Computed values

formula	space group	functional	remark	result
ZrCoH3 (zirconium cobalt hydride)	No. 63	PBE	-	unit cell volume (20 atoms) 158.5 Å³
WPt	Amm2	PBEsol	-	volume of the conventional unit cell 181.8 Å³; number of atoms in the cell 12
Zr2Ti2CN	No. 65	OFR2	-	volume of the unit cell (12 atoms) 173.2 Å³
wurtzite CdTe	P63mc	LDA	-	cell volume 134.3 Å³; number of formula units Z 2
Eu3Ga2As4 (europium gallium arsenide)	No. 15	PBE	-	unit-cell volume (Z = 4) 935.3 Å³; volume per atom 25.98 Å³
ScNb2As	Cmcm	r2SCAN	-	cell volume 293.9 Å³; number of atoms in the cell 16
N	No. 205	rev-vdW-DF2	doubtful: two programs disagree under rev-vdW-DF2	unit cell volume (8 atoms) 166.6 Å³; volume per atom 20.83 Å³
B2 CuTi	-	PET-OMat-S (machine-learned potential)	-	volume of the conventional unit cell 29.10 Å³; number of formula units Z 1
Au-Li compound Au5Li	No. 189	PBEsol	-	cell volume V (Z = 1) 98.60 Å³
Ag6InBr12 (silver indium bromide)	No. 148	r2SCAN+rVV10	-	unit-cell volume (hexagonal axes) 1570 Å³; number of atoms in the cell 57
BiV5O10	P1	r2SCAN+U	-	unit cell volume (64 atoms) 730.9 Å³
Fe-Co-Ni compound Fe2CoNi	No. 123	r2SCAN	-	unit cell volume (Z = 1) 45.80 Å³
CaLaPuN3 (calcium lanthanum plutonium nitride)	No. 11	r2SCAN	-	unit cell volume 196.1 Å³; number of atoms in the cell 12
Pt4AsP6N	P1	PET-OMAD-S (machine-learned potential)	-	unit cell volume 180.8 Å³; number of atoms in the cell 12; volume per atom 15.06 Å³
TlH2PO4	No. 29	r2SCAN+rVV10	-	volume of the unit cell 406.1 Å³; number of atoms in the cell 32
EuB4O7	Pmn21	r2SCAN	-	unit cell volume 201.4 Å³; number of atoms in the cell 24